Calculated properties

formula  case  method  remark  pairing energy for (Mg_Si-O_N)[3-] from Mg_Si[2-] + O_N[-] (positive means attraction) [eV]
beta-Si3N4  Mg–O defect pair (Mg_Si–O_N)  PBE0  the host may rearrange around Mg_Si–O_N(-3); the host may rearrange around O_N(-1)  -0.51